- Ta$_8$N (P4$_2$/mnm): DFT-r2SCAN tantalum 5d occupation number per atom 3.9, centroid of the occupied Ta 5d PDOS (E$_F$ = 0) -1.88 eV, nitrogen 2p occupation number per atom 4.1, centroid of the occupied N 2p PDOS (E$_F$ = 0) -6.14 eV
- gamma′-GaSe (R$\bar{3}$m): r2SCAN+rVV10 formation enthalpy -0.67 eV atom⁻¹; vs expt.: GaSe (phase not stated): formation enthalpy = -161.2 kJ/mol
- In$_2$GeTe$_6$ (C2/c): r2SCAN+rVV10 indium 5s occupation number per atom 1.2, normalized first moment of the occupied In 5s projected density of states about the VBM -5.73 eV, indium 5p occupation number per atom 1.7, germanium 4s occupation number per atom 1.4, normalized first moment of the occupied Ge 4s projected density of states about the VBM -9.12 eV, germanium 4p occupation number per atom 2.4
- La$_3$NpO$_4$Cl$_4$ (P4mm): r2SCAN+U E above hull 2 meV atom⁻¹, density ρ 6.13 g/cm³
- RuAs4 (C2221): Boltzmann equation in r2SCAN fractional contribution of intermode tunnelling to κ$_{ph}$ at T = 300 K from the phonon Boltzmann equation in r2SCAN 0.73 %, max-to-min anisotropy ratio of the phonon thermal conductivity at 300 K from r²SCAN BTE calculations 1.31, minimum principal component of κ$_{ph}$(300 K) from the BTE at the r²SCAN level 10.47 W/mK, r2SCAN BTE mode-averaged phonon linewidth normalized by frequency at 300 K 0.37 %, average κ$_L$ (r2SCAN, 300 K) 11.6 W/mK
- Sr$_3$LaMn$_2$W$_2$O$_{12}$ (P1), at T = 300 K: r2SCAN+U median phonon mean free path for heat conduction 37 nm, median heat-carrier speed 2.8 km s⁻¹, median lifetime of heat-carrying phonons 11 ps
- MgZnTi$_2$O$_6$ (R3): r2SCAN shifted to the HSE06 gap direct absorption edge (α = 1 μm⁻¹) 5.05 eV, calculated absorption edge offset above E$_g$ 0.08 eV, direct absorption edge (α = 10 μm⁻¹) 5.23 eV, direct contribution to the absorption coefficient at 589 nm 0.00 per μm, photovoltaic efficiency limit of a 0.5 μm film from direct optical transitions 0.0 %
- Bi3GaS6 (Cmc21): DFT-r2SCAN (remark: signs depend on the cell's orientation) d$_{33}$ (SHG) -38.2 pm/V, d$_{32}$ (SHG) 29.2 pm/V, d$_{31}$ (SHG) 26.1 pm/V
- RhIr3ZnB3 (Pmmm): DFT-r2SCAN modulus of rigidity (G) 88.7 GPa, E-modulus 239 GPa, Poisson ratio (ν) 0.35, density ρ 14.2 g/cm³, bulk modulus of elasticity 260 GPa, universal elastic anisotropy index 1.3
- Mn$_2$As$_3$ (R$\bar{3}$c): DFT-r2SCAN principal component of the electric field gradient at the manganese site -0.35 ×10²¹ V/m², EFG asymmetry (Mn) 0.00, modulus of the manganese nuclear quadrupole coupling e²Qq/h 2.77 MHz, position of the highest-frequency peak in the manganese NQR spectrum 0.832 MHz, principal component of the electric field gradient at the arsenic site 13.8 ×10²¹ V/m², EFG asymmetry (As) 0.37
- YSi$_2$ (P6/mmm): HSE06+D3 a-axis lattice constant 3.984 Å, unit-cell parameter c 3.913 Å; vs expt.: a = 3.85, c = 4.14 Å (AlB2 type)
- Ba$_4$AgAuI$_2$ (P2/m): r2SCAN+rVV10 closest Ba–Au contact distance 3.25 Å, closest Ba–Ag contact distance 3.30 Å, closest Ba–I contact distance 3.67 Å
- Ti3Pd5 (P4/mmm), +3% biaxial strain in the (001) plane, other dimensions held: MEAM (force field) lowest zone-center optical phonon frequency (negative if imaginary) 72.91 1/cm
- wurtzite BeO (P6$_3$mc), interstitial hydrogen atom (H$_{i}$): DFT-r2SCAN trap level E$_t$ − E$_v$ (−1/+1) 4.66 eV
- CdZn$_4$Se$_5$ (I4/mmm): GAM (remark: doubtful: it includes the strain energy of another functional's geometry) formation enthalpy -0.10 eV atom⁻¹
- C$_{24}$H$_{12}$Br$_2$F$_8$N$_6$O$_2$ (P$\bar{1}$): r2SCAN+rVV10 average QTAIM atomic volume of C 9.0 Å³, average QTAIM atomic volume of H 5.8 Å³, average QTAIM atomic volume of O 15.6 Å³, average QTAIM atomic volume of N 14.3 Å³, average QTAIM atomic volume of Br 33.8 Å³, average QTAIM atomic volume of F 15.3 Å³
- Nb$_6$WMo (Amm2): DFT-r2SCAN principal component of the electric field gradient at the tungsten site 3.28 ×10²¹ V/m², EFG asymmetry (W) 0.14, principal component of the electric field gradient at the molybdenum site 1.20 ×10²¹ V/m², EFG asymmetry (Mo) 0.46, modulus of the molybdenum nuclear quadrupole coupling e²Qq/h 0.636 MHz, position of the highest-frequency peak in the molybdenum NQR spectrum 0.184 MHz
- BaCuInF$_7$ (C2/c): r2SCAN and HSE06 electronic dielectric constant 2.34, ionic permittivity 6.31, refractive index (RI) 1.53, birefringence 0.064, electronic zero-frequency reflectivity R(0) 0.044, optical polarizability 10.5 Å³ per formula unit
- SbB$_3$P$_3$As (Cm): HLE17 electronic DOS in a window of about ±0.2 eV centered on the Fermi energy 0.153 states/eV per atom
- SrSeO$_3$ (P2$_1$/c): DFT-r2SCAN electronic dielectric constant 3.10, ionic permittivity 4.97, refractive index (RI) 1.76, birefringence 0.118, electronic zero-frequency reflectivity R(0) 0.076, optical polarizability 7.87 Å³ per formula unit
- anatase TiO$_2$: DFT-HSE06 calculated maximum bandgap in the neighbourhood of the Fermi energy 3.714 eV, calculated highest occupied to lowest unoccupied eigenvalue gap 3.714 eV; vs expt.: band gap = 3.2 eV (anatase, bulk value)
- tin(100)/SrO-ended strontium titanate (001) (cubic perovskite type): r2SCAN+rVV10 (remark: this method failed a lab check: a work of adhesion's change between two substrates) work of separation 0.60 J/m^2, adhesion energy W$_{ad}$ (capped at twice the metal's surface energy) 0.60 J/m^2, wetting angle θ 89 deg
- Rh$_3$Au$_2$Bi$_8$ (Cmmm): r2SCAN+rVV10 interband contribution to ε$_2$ at 0.5 eV 107, interband contribution to ε$_2$ at 0.75 eV 46, interband contribution to ε$_2$ at 1 eV 33, interband contribution to ε$_2$ at 1.25 eV 28, interband contribution to ε$_2$ at 1.5 eV 30, interband contribution to ε$_2$ at 2 eV 23
- MoOF$_2$ (C2): r2SCAN+U formation enthalpy -2.43 eV atom⁻¹